{"compound": "hexagonal Mn5Si3", "space_group": "P63/mcm", "system": "(10-11) surface, ending in half a plane of Mn over MnSi, MnSi, MnSi, 2 Mn and MnSi", "method": "r2SCAN", "outward displacement of the outermost Mn atoms relative to the slab centre [Å]": -0.28}